At the DFT (r2SCAN) level, Y2Rh5ZnB2 (P4/mbm) shows an interband contribution to ε2 at 0.5 eV of 43, an interband contribution to ε2 at 0.75 eV of 26, an interband contribution to ε2 at 1 eV of 31, an interband contribution to ε2 at 1.25 eV of 23, an interband contribution to ε2 at 1.5 eV of 20 and an interband contribution to ε2 at 2 eV of 19.
At the DFT (r2SCAN) level, Ag6Zn6Bi (Immm) shows an interband contribution to ε2 at 3 eV of 14 and an interband contribution to ε2 at 5 eV of 3.3.
According to DFT (r2SCAN), Ag2Au3In (Cmmm) has an interband contribution to ε2 at 3 eV of 5.2 and an interband contribution to ε2 at 5 eV of 4.2.
At the DFT (r2SCAN) level, Sr3Mg2Au3Sn (Amm2) shows an interband contribution to ε2 at 0.5 eV of 87, an interband contribution to ε2 at 0.75 eV of 46, an interband contribution to ε2 at 1 eV of 33, an interband contribution to ε2 at 1.25 eV of 24, an interband contribution to ε2 at 1.5 eV of 20 and an interband contribution to ε2 at 2 eV of 14.
According to DFT (r2SCAN), MgGaSnS4 (Imma) has an interband contribution to ε2 at 3 eV of 3.9 and an interband contribution to ε2 at 5 eV of 7.5.
According to DFT (r2SCAN), YRh3As (I4mm) has an interband contribution to ε2 at 0.5 eV of 65, an interband contribution to ε2 at 0.75 eV of 44, an interband contribution to ε2 at 1 eV of 55, an interband contribution to ε2 at 1.25 eV of 42, an interband contribution to ε2 at 1.5 eV of 31 and an interband contribution to ε2 at 2 eV of 21.
According to DFT (r2SCAN), GaGe2Si (I-42d) has an interband contribution to ε2 at 0.5 eV of 19, an interband contribution to ε2 at 0.75 eV of 21, an interband contribution to ε2 at 1 eV of 19, an interband contribution to ε2 at 1.25 eV of 11, an interband contribution to ε2 at 1.5 eV of 5.9 and an interband contribution to ε2 at 2 eV of 2.8.
According to DFT (r2SCAN), CaLaPtAu (Amm2) has an interband contribution to ε2 at 3 eV of 13 and an interband contribution to ε2 at 5 eV of 6.8.
According to DFT (r2SCAN), YCdIn (P63mc) has an interband contribution to ε2 at 0.5 eV of 5.2, an interband contribution to ε2 at 0.75 eV of 6.1, an interband contribution to ε2 at 1 eV of 26, an interband contribution to ε2 at 1.25 eV of 24, an interband contribution to ε2 at 1.5 eV of 50 and an interband contribution to ε2 at 2 eV of 20.
At the DFT (r2SCAN) level, MoRh7 (Fm-3m) shows an interband contribution to ε2 at 0.5 eV of 137, an interband contribution to ε2 at 0.75 eV of 126, an interband contribution to ε2 at 1 eV of 118, an interband contribution to ε2 at 1.25 eV of 91, an interband contribution to ε2 at 1.5 eV of 56 and an interband contribution to ε2 at 2 eV of 39.
According to DFT (r2SCAN), NiPdGa (P4/nmm) has an interband contribution to ε2 at 0.5 eV of 43, an interband contribution to ε2 at 0.75 eV of 32, an interband contribution to ε2 at 1 eV of 19, an interband contribution to ε2 at 1.25 eV of 14, an interband contribution to ε2 at 1.5 eV of 13 and an interband contribution to ε2 at 2 eV of 17.
At the r2SCAN+U+rVV10 level, TlCrBrCl2 (P4/mmm) shows an interband contribution to ε2 at 3 eV of 0.08 and an interband contribution to ε2 at 5 eV of 3.1.
According to DFT (r2SCAN), BaNiZn3 (Cmcm) has an interband contribution to ε2 at 0.5 eV of 70, an interband contribution to ε2 at 0.75 eV of 47, an interband contribution to ε2 at 1 eV of 37, an interband contribution to ε2 at 1.25 eV of 32, an interband contribution to ε2 at 1.5 eV of 25 and an interband contribution to ε2 at 2 eV of 17.
At the DFT (r2SCAN) level, Hf3Ni2Rh (Cmmm) shows an interband contribution to ε2 at 3 eV of 12 and an interband contribution to ε2 at 5 eV of 12.
At the DFT (r2SCAN) level, ThCr2Si2-type BaRh2As2 shows an interband contribution to ε2 at 0.5 eV of 26, an interband contribution to ε2 at 0.75 eV of 17, an interband contribution to ε2 at 1 eV of 18, an interband contribution to ε2 at 1.25 eV of 15, an interband contribution to ε2 at 1.5 eV of 13 and an interband contribution to ε2 at 2 eV of 11.
According to DFT (r2SCAN), HfFe3Ge2 (P63/mmc) has an interband contribution to ε2 at 0.5 eV of 88, an interband contribution to ε2 at 0.75 eV of 46, an interband contribution to ε2 at 1 eV of 31, an interband contribution to ε2 at 1.25 eV of 26, an interband contribution to ε2 at 1.5 eV of 29 and an interband contribution to ε2 at 2 eV of 21.
At the DFT (r2SCAN) level, Sc4SnO (C2/c) shows an interband contribution to ε2 at 0.5 eV of 72, an interband contribution to ε2 at 0.75 eV of 38, an interband contribution to ε2 at 1 eV of 31, an interband contribution to ε2 at 1.25 eV of 24, an interband contribution to ε2 at 1.5 eV of 18 and an interband contribution to ε2 at 2 eV of 14.
At the DFT (r2SCAN) level, SrMg4Pt2 (P42/mnm) shows an interband contribution to ε2 at 3 eV of 7.1 and an interband contribution to ε2 at 5 eV of 3.0.
At the DFT (r2SCAN) level, Ag6ZnSn (P-1) shows an interband contribution to ε2 at 0.5 eV of 92, an interband contribution to ε2 at 0.75 eV of 73, an interband contribution to ε2 at 1 eV of 48, an interband contribution to ε2 at 1.25 eV of 38, an interband contribution to ε2 at 1.5 eV of 24 and an interband contribution to ε2 at 2 eV of 12.
At the DFT (r2SCAN) level, ZrPdAl2 (P4/mmm) shows an interband contribution to ε2 at 0.5 eV of 33, an interband contribution to ε2 at 0.75 eV of 33, an interband contribution to ε2 at 1 eV of 31, an interband contribution to ε2 at 1.25 eV of 27, an interband contribution to ε2 at 1.5 eV of 26 and an interband contribution to ε2 at 2 eV of 16.
At the DFT (r2SCAN) level, MgPd5 (C2/m) shows an interband contribution to ε2 at 3 eV of 10 and an interband contribution to ε2 at 5 eV of 5.6.
According to DFT (r2SCAN), YNi4Sn (Cmmm) has an interband contribution to ε2 at 3 eV of 8.0 and an interband contribution to ε2 at 5 eV of 6.6.
At the DFT (r2SCAN) level, YCu2Zn5 (Immm) shows an interband contribution to ε2 at 3 eV of 9.9 and an interband contribution to ε2 at 5 eV of 6.0.
According to DFT (r2SCAN), SrMgAgAl2 (Imm2) has an interband contribution to ε2 at 0.5 eV of 36, an interband contribution to ε2 at 0.75 eV of 22, an interband contribution to ε2 at 1 eV of 17, an interband contribution to ε2 at 1.25 eV of 23, an interband contribution to ε2 at 1.5 eV of 22 and an interband contribution to ε2 at 2 eV of 23.